DFT results

According to r2SCAN with HSE06 band edges, a Gd atom occupying an Al lattice site (Gd(Al)) in Al3O3N in No. 166 (Wyckoff 6c, x = 0, y = 0, z = 0.37) has a number of unpaired electrons outside 4f shells in charge state +1 of 1 and a number of unpaired electrons outside 4f shells in charge state 0 of 0.00.

According to r2SCAN, PrNiIn4 in No. 63 has a CIE L* of 82, a CIELAB red-green coordinate a* of -1, a b* of 0.00 and a CIELAB chroma C* of 1.

At the WC level, B2 NiAl in Pm-3m (+2% uniaxial strain along [110], other dimensions held) shows a density of electronic states g(E) within roughly 0.2 eV on either side of the Fermi level of 0.423 states/eV per atom and an average electron speed at the Fermi level of 6.923 10⁵ m/s.

According to r2SCAN, Sr2Au6ZnGe in No. 12 has an abs(CQ) for Zn of 17.3 MHz, a Zn NQR frequency ν_NQR (highest line) of 5.14 MHz, a Vzz(Ge) of -6.17 ×10²¹ V/m², an abs(CQ) for Ge of 29.3 MHz and a Ge NQR frequency ν_NQR (highest line) of 4.87 MHz.

According to r2SCAN, V3Cr2Ga2 in No. 12 has a density ρ of 6.91 g cm⁻³.

According to r2SCAN, La2Pd2Zn15 in No. 166 has a shortest Zn–Zn bond length of 2.55 Å, a minimum Pd–Zn interatomic distance of 2.72 Å and a minimum La–Pd interatomic distance of 3.03 Å.

At the PBEsol+DMFT level, V4NiGa in No. 65 shows a largest paramagnetic-state d-shell local moment at long times of 0.228 μ_B, a max. instantaneous d moment of 1.882 μ_B and an effective mass enhancement of 1.287.

According to r2SCAN, Cu3Zn2Al8 in No. 65 has a mean Bader effective charge QB of Cu of -2.00 e, a mean Bader effective charge QB of Zn of -2.32 e and a mean Bader effective charge QB of Al of 1.33 e.